First-principles data

LiSb4F13 [#82] / r2SCAN / cell volume per atom: 14.7 Å³/atom
Y-Ni-Zn compound YNiZn4 [#187] / r2SCAN / hyperbolic bandwidth: 0.00 eV / average interband contribution to Im(ε) in the 800–2500 nm range: 34
Zn4Ga3 [Immm] / r2SCAN / hyperbolic bandwidth: 0.00 eV / average interband contribution to Im(ε) in the 800–2500 nm range: 41
Zn2Sn2As3N [C2], C on N's site, in equilibrium with the phases into which the crystal would decompose / r2SCAN with HSE06 band edges / formation energy with the Fermi level at midgap: 2.22 eV
La-Mg-In-Bi compound LaMgInBi3 [#11] / r2SCAN+rVV10 / shortest In–Bi bond length: 2.94 angstrom / shortest Mg–Bi bond length: 2.95 angstrom / shortest La–Bi bond length: 3.33 angstrom
BaLaCuS3 [Cmcm] / PBEsol / ΔE_f: -1.78 eV atom⁻¹
lanthanum silver oxide LaAg2O4 [#88], ε_biax = -0.75% in the (001) plane / SG4 / ΔE vs. the undeformed cell: 0.921 meV atom⁻¹ / mean biaxial stress (tension positive): -1.241 GPa
C10H4Br2N4S4 [#14], pressurized to 4 GPa / HSE06+D3(BJ) (remark: without LO-TO splitting) / highest Γ-point phonon frequency: 3298 1/cm
V12Cu3Ga4AlN4 (110) [#1] / r2SCAN / surface energy σ: 2.54 J/m^2
Ba2Pd2In3 [C2/m] / r2SCAN / plasma frequency ω_p: 3.39 eV / Fermi velocity v_F (rms): 4.69 ×10⁵ m/s / product of resistivity and mean free path: 22.3 ×10⁻¹⁶ Ω m² / ω_p,min: 2.75 eV / ω_p,max: 4.06 eV / figure of merit ρλ along the optimal transport axis: 16.6 ×10⁻¹⁶ Ω m²
LaYFeVO6 [#4] / r2SCAN+U / computed energy gap: 0.66 eV
lithium strontium gallium nitride LiSrGaN2 [#12], temp. 300 K / r2SCAN / phonon thermal conductivity along the a axis: 3.0 W/m·K / lattice contribution to the b-axis thermal conductivity: 2.6 W/m·K / LTC along the c-axis: 2.6 W/m·K
α-IrSn4, temp. 600 K / r2SCAN / cubic force at classical thermal amplitudes (% of harmonic): 26 / Γ_4ph as a percentage of Γ_total for heat-carrying phonons: 8 / 100 × κ_C/(κ_P + κ_C): 15
silver scandium chloride Ag3ScCl6 [#148] / HSE06 / computed energy gap: 4.30 eV
scandium indium selenide ScIn2Se4 [#166] / r2SCAN+rVV10 / cell volume per atom: 27.4 Å³/atom
C8H6Cl2HgN4 [#13] / r2SCAN+rVV10 / V_zz at the Cl nucleus: -9.09 ×10²¹ V/m² / Cl quadrupolar asymmetry parameter η_Q: 0.40 / magnitude of C_Q(Cl): 18.0 MHz / highest-frequency Cl NQR line: 9.22 MHz
strontium tantalum nitride SrTa2N4 [#63], negative charge carriers (e⁻) / HSE06 with spin–orbit coupling / thermoelectric power at 600 K and a carrier density of 1e+18 cm⁻³: -493 μV/K / thermoelectric power at 600 K and a carrier density of 1e+19 cm⁻³: -297 μV/K / thermoelectric power at 600 K and a carrier density of 1e+20 cm⁻³: -124 μV/K
ordered LaMg0.5Cd0.5 [#123] / PET-OMat-S (machine-learned potential) / C44: 31.09 GPa / Voigt-Reuss-Hill Poisson ratio ν_VRH: 0.328
scandium zirconium arsenide Sc2ZrAs3 [#62] / r2SCAN / maximum ρλ over the transport axes: 26.1 ×10⁻¹⁶ Ω m²
B19 TiPd [#51] / EAM (force field) / frequency of the lowest Γ-point optical mode (negative values denote imaginary frequencies): 77.61 1/cm
Li2MnSiO4 [Pmn21], (110) surface, ending in Mn over O / r2SCAN+U / computed E_gap at the surface: 3.29 eV
ordered Cd0.5Hg0.25Zn0.25Te [#38] / HSE06 (remark: doubtful: it includes the strain energy of another functional's geometry) / ΔE_f: -0.50 eV atom⁻¹
KAgGeCl6 [#216] / LDA+SOC / computed lowest direct bandgap: 1.103 eV
Ba-Ir-Cu compound BaIr2Cu [#160] / r2SCAN / average atomic basin volume of barium from Bader analysis: 28.1 Å^3 / average atomic basin volume of iridium from Bader analysis: 24.1 Å^3 / average atomic basin volume of copper from Bader analysis: 15.3 Å^3